Simulation summary

Calculations on Gd16Ga8O35 (space group P1) with r²SCAN yield a G of 56 GPa and a Young modulus of 146 GPa.
Calculations on Ba6N3H2Br (space group P-3m1) with r²SCAN yield a G of 20 GPa and a Young modulus of 50 GPa.
Calculations on PdAsTe (space group P213) with r²SCAN yield a G of 39.2 GPa, a Young modulus of 104 GPa, a Poisson's ratio ν of 0.32, a density ρ of 7.94 g/cc, an incompressibility K of 95.6 GPa and a universal anisotropy index (5G_V/G_R + K_V/K_R − 6) of 0.21.
With r²SCAN, we obtain for CaRuO4 (space group P-1) a G of 40 GPa and a Young modulus of 105 GPa.